Calculated properties

r²SCAN predicts that Ga<sub>2</sub>GeSe (space group I-42d) has a cell volume V (16 atoms) of 380.1 Å³.

r²SCAN+D3(BJ)-ATM predicts that LaLuCu<sub>2</sub>O<sub>2</sub>Te<sub>2</sub> (space group P4mm) has a volume of the conventional unit cell (8 atoms) of 151.7 Å³.

r²SCAN+D4 gives La<sub>6</sub>(NH<sub>2</sub>)<sub>2</sub>As<sub>5</sub> (space group P2<sub>1</sub>/c) a unit cell volume of 751.1 Å³, a number of atoms in the cell of 34 and a volume per atom of 22.09 Å³.

r²SCAN gives 3R-cuprous ferrite a unit-cell volume (hexagonal axes, Z = 3) of 136.1 Å³ and a volume per atom of 11.34 Å³.

GGA-PBEsol predicts that CaLuTeSe (space group R3m) has a unit cell volume (hexagonal axes, 12 atoms) of 306.5 Å³ and a volume per atom of 25.54 Å³.

HSE gives GeNb<sub>2</sub>O<sub>6</sub> (space group C2/c) a volume of the conventional unit cell of 454.3 Å³ and a number of atoms in the cell of 36.

r²SCAN+rVV10 gives anhydrite III (calcium sulfate) (space group P6<sub>2</sub>22) a unit cell volume of 262.3 Å³ and a number of atoms in the cell of 18.

r²SCAN gives Ca<sub>4</sub>N<sub>2</sub>S (space group Cmcm) a unit-cell volume (Z = 4) of 529.8 Å³.

SCAN+rVV10 gives TiWAl (space group P6<sub>3</sub>/mmc) a unit cell volume of 91.96 Å³ and a number of atoms in the cell of 6.

GGA-PBEsol gives CdMoIr<sub>2</sub> (space group P4/mmm) a cell volume (4 atoms) of 61.51 Å³.

PBEsol+D3(BJ) predicts that Ba2AgCuBi2 (space group P-6m2) has a volume of the unit cell (Z = 1) of 174.8 Å³.

PET-OMat-S (machine-learned potential) predicts that Co<sub>4</sub>Pt<sub>5</sub>Cu (space group Cm) has a unit-cell volume (Z = 2) of 272.5 Å³.

r²SCAN predicts that PrPdCd<sub>4</sub> (space group P-6m2) has a unit cell volume (6 atoms) of 133.9 Å³.

r²SCAN gives Ac<sub>2</sub>MgThO<sub>6</sub> (space group P2<sub>1</sub>/c) a unit cell volume (Z = 2) of 312.0 Å³ and a volume per atom of 15.60 Å³.

SOGGA predicts that lanthanum scandate (space group P-6m2) has a conventional cell volume of 90.95 Å³ and a number of formula units Z of 1.

r²SCAN+rVV10 predicts that Ca<sub>3</sub>La<sub>2</sub>YTe<sub>6</sub> (space group C2/m) has a conventional cell volume of 764.2 Å³ and a number of atoms in the cell of 24.

r²SCAN+rVV10 predicts that Mg<sub>3</sub>HfZr<sub>2</sub>Ni<sub>3</sub> (space group Amm2) has a volume of the unit cell of 304.9 Å³ and a number of atoms in the cell of 18.

DFT-LDA predicts that ordered Sn<sub>0.25</sub>Ge<sub>0.75</sub> (space group P-4m2) has a cell volume V of 101.4 Å³, a number of atoms in the cell of 4 and a volume per atom of 25.35 Å³.

r²SCAN predicts that GaB4As3PSb (space group P1) has a cell volume (Z = 1) of 156.4 Å³.

GGA-PBEsol predicts that SnGe2S2O4 (space group P1) has a volume of the conventional unit cell (Z = 1) of 157.9 Å³.

r²SCAN gives YAuO2 (space group R-3m) a volume of the conventional unit cell (hexagonal axes, Z = 3) of 198.0 Å³ and a volume per atom of 16.50 Å³.

r²SCAN gives CaVGe<sub>3</sub> (space group P6<sub>3</sub>/mmc) a unit cell volume of 186.2 Å³ and a number of atoms in the cell of 10.

HISS predicts that HfZr<sub>2</sub>N<sub>3</sub> (space group P2<sub>1</sub>/m) has a volume of the conventional unit cell of 140.5 Å³ and a number of atoms in the cell of 12.

r²SCAN gives NbCr<sub>2</sub>C<sub>2</sub> (space group Cmcm) a cell volume of 219.4 Å³ and a number of atoms in the cell of 20.